DFT results

crystal	space group	case	functional	remark	result	experiment
GeSiC	I4_1md, tetragonal	(110)-oriented surface, 3.6 Å film	r²SCAN+SOC	-	density of electronic states g(E) within roughly 0.4 eV on either side of the Fermi level 0.390 states/eV per atom	-
InTi2N MAX phase	-	Ag_{Ti}, 1 in 16	PBEsol	-	density of electronic states g(E) within roughly 0.4 eV on either side of the Fermi level 0.488 states/eV per atom	-
YAgAl	P-6m2	-	WC	-	density of electronic states g(E) within roughly 0.4 eV on either side of the Fermi level 0.627 states/eV per atom	-
AgPdCa4	P4/mcc, tetragonal	Ni_{Pd}, 1 in 4	r2SCAN	-	density of electronic states g(E) within roughly 0.4 eV on either side of the Fermi level 0.649 states/eV per atom	-
Hf2Zr2C	P4/mmm	1 + 1 superlattice	r2SCAN	-	density of electronic states g(E) within roughly 0.4 eV on either side of the Fermi level 1.035 states/eV per atom	-
AlIrLa	P-62m, hexagonal	Ga_{Al}, 16.7% Ga	r²SCAN-L	-	density of electronic states g(E) within roughly 0.4 eV on either side of the Fermi level 0.681 states/eV per atom	-
SnNi4Ag	F-43m, cubic	-	r2SCAN	-	density of electronic states g(E) within roughly 0.4 eV on either side of the Fermi level 1.042 states/eV per atom	-
AlCu4	P2_13, cubic	+3% biaxial strain in the (001) plane, other dimensions held	r2SCAN	doubtful	density of electronic states g(E) within roughly 0.4 eV on either side of the Fermi level 0.288 states/eV per atom; energy difference ΔE with respect to the unstrained lattice 19.18 meV atom⁻¹	-
Al8Sc3La	P3m1, trigonal	V_{Al}× (next to 6 Al, 2 La and 4 Sc), 36-atom cell	r²SCAN+D3(BJ)-ATM	-	density of electronic states g(E) within roughly 0.4 eV on either side of the Fermi level 0.587 states/eV per atom	-
Pt5RhMg6	Cmmm, orthorhombic	-1.5% uniaxial strain along [010]	LDA (VWN)	-	density of electronic states g(E) within roughly 0.4 eV on either side of the Fermi level 0.258 states/eV per atom	-
TaZr2HfSe8	P2/m, monoclinic	+1.6% uniaxial strain along [100]	rev-vdW-DF2	-	density of electronic states g(E) within roughly 0.4 eV on either side of the Fermi level 0.320 states/eV per atom; energy difference ΔE with respect to the unstrained lattice 2.055 meV atom⁻¹; uniaxial stress (tension positive) 1.737 GPa	-
Ga5CoU	P4/mmm, tetragonal	U_{Co}×, 28-atom cell	r2SCAN	doubtful	density of electronic states g(E) within roughly 0.4 eV on either side of the Fermi level 0.705 states/eV per atom; spin polarization near the Fermi level -0.74 %; net spin magnetic moment per cell 2.153 μ_B; largest on-site spin moment 2.119 μ_B	-
Al5Ni3PtCo	I4mm, tetragonal	-	MGGAC	-	density of electronic states g(E) within roughly 0.4 eV on either side of the Fermi level 0.483 states/eV per atom	-
γ-TiAl	P4/mmm	-	HSE06	-	density of electronic states g(E) within roughly 0.4 eV on either side of the Fermi level 0.587 states/eV per atom; Hill shear modulus 84.68 GPa; Hill-averaged Young's modulus 206.4 GPa; elastic stiffness c11 229.1 GPa; elastic stiffness c12 60.27 GPa; elastic stiffness c13 82.39 GPa	TiAl (L1_0, P4/mmm): Young's modulus = 173 GPa (298 K); TiAl (γ, P4/mmm): shear modulus = 70.1 GPa
BiSc4S2	P2_1/m, monoclinic	As_{Bi}, 1 in 4	r2SCAN	-	density of electronic states g(E) within roughly 0.4 eV on either side of the Fermi level 0.546 states/eV per atom	-
AuURbSe3	Cmcm, orthorhombic	-	LDA	-	density of electronic states g(E) within roughly 0.4 eV on either side of the Fermi level 1.100 states/eV per atom; spin polarization near the Fermi level 98.45 %; largest on-site spin moment 1.903 μ_B	-
CoSmSi	P4/nmm, tetragonal	-	PBEsol+SOC	-	density of electronic states g(E) within roughly 0.4 eV on either side of the Fermi level 2.660 states/eV per atom; largest on-site spin moment 5.435 μ_B; max. abs. orbital moment on a single atom 1.698 μ_B	-
Ni9GeSb2	P4/mmm, tetragonal	-	HSE06	-	density of electronic states g(E) within roughly 0.4 eV on either side of the Fermi level 0.430 states/eV per atom	-
BaSrNi2S6	P-3m1	2 + 2 superlattice	r2SCAN	doubtful: the average over energy may be far from the value at the Fermi level itself, and can even change the other way	density of electronic states g(E) within roughly 0.4 eV on either side of the Fermi level 0.368 states/eV per atom	-
Ge7C5	Cm, monoclinic	-	HSE06	doubtful	density of electronic states g(E) within roughly 0.4 eV on either side of the Fermi level 0.087 states/eV per atom	-
Ga3Au4Sb3	P3m1, trigonal	Zn_{Au} (site 3 of 4), 1 in 12	r²SCAN+SOC	-	density of electronic states g(E) within roughly 0.4 eV on either side of the Fermi level 0.348 states/eV per atom	-
hcp Ru	P63/mmc	-	HSEsol	-	density of electronic states g(E) within roughly 0.4 eV on either side of the Fermi level 0.605 states/eV per atom	-
Ga6Hg2CdHf3	C2/m, monoclinic	at 12 GPa	BLYP	-	density of electronic states g(E) within roughly 0.4 eV on either side of the Fermi level 0.289 states/eV per atom	-
Tl2AlZn3Y3La3	Imm2, orthorhombic	-	PBEsol	-	density of electronic states g(E) within roughly 0.4 eV on either side of the Fermi level 0.804 states/eV per atom	-